{"formula": "ordered YAu₂Ga₁.₅Al₀.₅", "sg": "P4̄m2, no. 115", "xc": "r²SCAN", "field gradient Vzz (Y) [×10²¹ V/m²]": 3.09, "field gradient's asymmetry (Y)": 0.32, "field gradient Vzz (Al) [×10²¹ V/m²]": -0.95, "field gradient's asymmetry (Al)": 0.00, "quadrupole coupling size (Al) [MHz]": 3.38, "highest NQR line (Al) [MHz]": 1.01}
{"formula": "Fe₂PtPdNi₄ intermetallic", "sg": "P4/mmm, no. 123", "xc": "EAM (force field)", "lowest optical phonon at the zone centre (negative if imaginary) [cm⁻¹]": 102.6}
{"formula": "LiNiO2", "sg": "Pmmn", "xc": "HSE06, on the structure from r2SCAN+U", "electronic permittivity": 5.79}
{"formula": "Ba₅Ag intermetallic", "sg": "P4/mmm, no. 123", "xc": "r²SCAN", "density of states within about 0.2 eV of the Fermi level [states/eV per atom]": 1.310}
{"formula": "MoSi2-type OsAl₂(001)/zinc-blende AlSb(100) junction", "xc": "r2SCAN+rVV10", "work of separation [J/m²]": 1.81, "shortest distance across [Å]": 2.71, "interface dipole [eV]": -1.54}
{"formula": "Ag2CmO4", "sg": "C2/c", "xc": "r²SCAN", "effective density of valence states at 300 K [per cm³]": 2.6e+20, "distance to the next valence band of its spin [eV]": 0.05, "distance to the valence top of the other spin [eV]": 0.44}
{"formula": "Ba2CaGaTe5", "sg": "Cmc21", "xc": "r2SCAN+rVV10", "nearest neighbours (Ga–Te) [Å]": 2.62, "nearest neighbours (Ca–Te) [Å]": 3.04, "nearest neighbours (Ba–Te) [Å]": 3.39}
{"formula": "R-3m NaYS2(10-14) on Ia-3 La2O3(110)", "xc": "r2SCAN+rVV10", "work of separation [J/m²]": 1.10, "shortest distance across [Å]": 2.17, "interface dipole [eV]": 1.94}
{"formula": "barium indium gallium sulfide (Ba₂InGaS₅)", "sg": "Cmc2₁, no. 36", "case": "electrons", "xc": "r2SCAN+SOC", "highest power factor over relaxation time (300 K) [×10¹⁰ W/(m K² s)]": 8.8, "highest power factor over relaxation time (600 K) [×10¹⁰ W/(m K² s)]": 18, "highest power factor over relaxation time (900 K) [×10¹⁰ W/(m K² s)]": 27}
{"formula": "lithium zinc antimonide", "sg": "F4̄3m, no. 216", "xc": "r²SCAN", "largest Pockels coefficient [pm/V]": 8.09, "largest n3r [pm/V]": 356, "largest n3r over the permittivity along the field [pm/V]": 19.6, "refractive index": 3.529}
{"formula": "HoGaO3", "sg": "Pnma", "case": "at 300 K", "xc": "r²SCAN", "frequency below which heat is carried (50%) [cm-1]": 65, "frequency below which heat is carried (90%) [cm-1]": 221}
{"formula": "YCI", "sg": "C2/m, no. 12", "xc": "r2SCAN+D4", "shear modulus [GPa]": 14}
{"formula": "Zr₂Ti intermetallic", "sg": "Cmcm, no. 63", "xc": "r²SCAN", "mean Bader charge (Zr) [e]": -0.09, "mean Bader charge (Ti) [e]": 0.18}
{"formula": "Hf₃O₃N₂", "sg": "Cmcm, no. 63", "xc": "r²SCAN", "mean Bader basin volume (Hf) [Å³]": 10.7, "mean Bader basin volume (O) [Å³]": 15.9, "mean Bader basin volume (N) [Å³]": 15.8}
{"formula": "CaNi₂Al₉ intermetallic", "sg": "I4₁/amd, no. 141", "xc": "r²SCAN", "mean Bader basin volume (Ca) [Å³]": 14.2, "mean Bader basin volume (Ni) [Å³]": 24.2, "mean Bader basin volume (Al) [Å³]": 14.3}
{"formula": "rhombohedral PdCoO₂(011̄2)/α-Pt₂Si(112) junction", "xc": "r2SCAN+rVV10", "work of separation [J/m²]": 1.89, "shortest distance across [Å]": 1.73, "contact potential [eV]": -0.262}
{"formula": "cesium terbium zinc selenide (CsTbZnSe₃)", "sg": "Cmcm, no. 63", "xc": "r2SCAN+rVV10", "vibrational free energy (50 K) [meV/atom]": 21, "vibrational free energy (100 K) [meV/atom]": 14, "vibrational free energy (200 K) [meV/atom]": -13, "vibrational free energy (298 K) [meV/atom]": -51, "vibrational free energy (600 K) [meV/atom]": -213, "vibrational free energy (1000 K) [meV/atom]": -489}
{"formula": "Zn₃Cd₄S₅Te₂", "sg": "R3m, no. 160", "case": "at a pressure of 1.5 GPa", "xc": "r²SCAN", "change in volume [%]": -2.528}
{"formula": "rhombohedral barium metatitanate", "sg": "R3m, no. 160", "case": "Cuᵢ", "xc": "r2SCAN with HSE06 band edges", "remark": "further charges may be stable", "zero phonon line (hole capture at charge +1) [eV]": 2.59, "relaxation energy (hole capture at charge +1) [eV]": 1.60, "emission peak if radiative (hole capture at charge +1) [eV]": 0.99, "emission width at 300 K (hole capture at charge +1) [eV]": 0.74}
{"formula": "SrSnSe2", "sg": "Cm", "xc": "PET-MAD-S 1.6 (machine-learned potential)", "lowest optical phonon at the zone centre (negative if imaginary) [cm⁻¹]": -42.76}
{"formula": "LiRuPdIn intermetallic", "sg": "F4̄3m, no. 216", "xc": "RPA@r2SCAN", "energy of formation [eV/atom]": -0.14}
{"formula": "VCoNiZn intermetallic", "sg": "P4mm, no. 99", "xc": "r²SCAN", "plasma frequency [eV]": 3.84, "rms Fermi velocity [×10⁵ m/s]": 3.09, "resistivity times mean free path [×10⁻¹⁶ Ω m²]": 12.1, "lowest plasma frequency [eV]": 3.55, "highest plasma frequency [eV]": 3.98, "resistivity times mean free path along best axis [×10⁻¹⁶ Ω m²]": 10.2}
{"formula": "body-centered tetragonal In(101)/tetragonal PbTiO₃(100) junction", "xc": "r2SCAN+rVV10", "remark": "this method failed a lab check: work of separation", "work of separation [J/m²]": 0.651}
{"formula": "La₂Pd₄InSn intermetallic", "sg": "P3̄m1, no. 164", "xc": "r²SCAN", "bulk modulus [GPa]": 90}
{"formula": "TiZrSnC", "sg": "P-6m2", "xc": "HSE", "volume [Å³/atom]": 16.2}
{"formula": "Ge2As2O7", "sg": "P-1", "xc": "r²SCAN", "electron mass (at 4° from [101]) [m_e]": 1.1, "electron mass (at 26° from the normal to the bc plane) [m_e]": 1.5, "electron mass (at 5° from b) [m_e]": 4.0}
{"formula": "Sr₆Sb₂ON", "sg": "Fm3̄m, no. 225", "xc": "r2SCAN+rVV10", "electrons per atom (filled shells, Sb 5s)": 1.8, "band centre from the Fermi level (filled shells, Sb 5s) [eV]": -10.11, "electrons per atom (filled shells, Sb 5p)": 4.9, "band centre from the Fermi level (filled shells, Sb 5p) [eV]": -3.32, "electrons per atom (filled shells, O 2p)": 5.4, "band centre from the Fermi level (filled shells, O 2p) [eV]": -5.25}
{"formula": "TaPrNaKO₅", "sg": "P4/nmm, no. 129", "case": "calculated at 300 K", "xc": "r²SCAN", "frequency below which heat is carried in 100 nm grains (50%) [cm-1]": 55, "frequency below which heat is carried in 100 nm grains (90%) [cm-1]": 353}
{"formula": "Cs2HgGeTe4", "sg": "Fddd", "xc": "r2SCAN+rVV10", "density [g/cm³]": 5.39, "cohesive energy [eV/atom]": 2.71}
{"formula": "Pd4AuIn", "sg": "C2/m", "case": "at 9 GPa", "xc": "HSE", "volume [Å³/atom]": 15.3}
{"formula": "Tl3InS3", "sg": "P21/m", "xc": "r2SCAN+rVV10", "energy above hull [meV/atom]": 0.0, "cohesive energy [eV/atom]": 3.30, "density [g/cm³]": 7.37, "formation energy with spin-orbit coupling [eV/atom]": -0.544}
{"formula": "BaSi₂P₂", "sg": "P4₂mc, no. 105", "xc": "r²SCAN", "remark": "signs depend on the cell's orientation", "second-harmonic coefficient (d33) [pm/V]": 58.0, "second-harmonic coefficient (d31) [pm/V]": 10.9}